r²SCAN+rVV10 gives C22H30FeO4 (P-1) an energy above hull of 149 meV/atom, a cohesive energy of 4.70 eV/atom and a density of 1.43 g/cm³.

r²SCAN+rVV10 gives (NH4)2TcCl6 (Fm-3m) an energy above hull of 0.0 meV/atom, a cohesive energy of 3.37 eV/atom and a density of 2.47 g/cm³.

r2SCAN predicts that orthorhombic LiBi<sub>3</sub>O<sub>4</sub>Cl<sub>2</sub> (Amm2, no. 38) has an energy above hull of 6 meV/atom, a cohesive energy of 3.78 eV/atom, a density of 7.05 g/cm³ and a formation energy with spin-orbit coupling of -1.406 eV/atom.

r²SCAN+rVV10 gives monoclinic C<sub>8</sub>H<sub>7</sub>NO<sub>6</sub> (P2<sub>1</sub>/m, no. 11) an energy above hull of 172 meV/atom, a cohesive energy of 5.14 eV/atom and a density of 1.74 g/cm³.